DFT results

r²SCAN gives Co<sub>2</sub>GeAs (space group P2<sub>1</sub>/c) an interband imaginary permittivity ε″ at 0.5 eV of 12, an interband imaginary permittivity ε″ at 0.75 eV of 14, an interband imaginary permittivity ε″ at 1 eV of 21, an interband imaginary permittivity ε″ at 1.25 eV of 26, an interband imaginary permittivity ε″ at 1.5 eV of 31 and an interband imaginary permittivity ε″ at 2 eV of 19.

r2SCAN+rVV10 gives InMo<sub>3</sub>Te<sub>3</sub> (space group P6<sub>3</sub>/m) an interband imaginary permittivity ε″ at 0.5 eV of 0.05, an interband imaginary permittivity ε″ at 0.75 eV of 0.88, an interband imaginary permittivity ε″ at 1 eV of 2.8, an interband imaginary permittivity ε″ at 1.25 eV of 4.5, an interband imaginary permittivity ε″ at 1.5 eV of 7.1 and an interband imaginary permittivity ε″ at 2 eV of 18.

r²SCAN gives CaSc<sub>2</sub>Ga<sub>3</sub> (space group P4/mmm) an interband imaginary permittivity ε″ at 0.5 eV of 33, an interband imaginary permittivity ε″ at 0.75 eV of 40, an interband imaginary permittivity ε″ at 1 eV of 33, an interband imaginary permittivity ε″ at 1.25 eV of 36, an interband imaginary permittivity ε″ at 1.5 eV of 28 and an interband imaginary permittivity ε″ at 2 eV of 23.

r²SCAN gives HfFeNiAl (space group F-43m) an interband imaginary permittivity ε″ at 3 eV of 12 and an interband imaginary permittivity ε″ at 5 eV of 13.

r²SCAN gives Y3GaC (space group Pm-3m) an interband imaginary permittivity ε″ at 3 eV of 16 and an interband imaginary permittivity ε″ at 5 eV of 7.3.

r²SCAN predicts that Zr2InAl2 (space group P4/mbm) has an interband imaginary permittivity ε″ at 3 eV of 15 and an interband imaginary permittivity ε″ at 5 eV of 12.

r²SCAN predicts that Eu3BeO5 (space group Pnma) has an interband imaginary permittivity ε″ at 0.5 eV of 6.3, an interband imaginary permittivity ε″ at 0.75 eV of 1.9, an interband imaginary permittivity ε″ at 1 eV of 0.87, an interband imaginary permittivity ε″ at 1.25 eV of 0.44, an interband imaginary permittivity ε″ at 1.5 eV of 0.20 and an interband imaginary permittivity ε″ at 2 eV of 0.15.

r²SCAN gives La<sub>3</sub>Ru<sub>3</sub>Zn<sub>8</sub> (space group Immm) an interband imaginary permittivity ε″ at 3 eV of 11 and an interband imaginary permittivity ε″ at 5 eV of 6.0.